Simulation summary

- NpCuSbO (P4/nmm, No. 129): PBEsol+SOC (remark: another spin order may be lower) total magnetic moment per formula unit 2.89 μ_B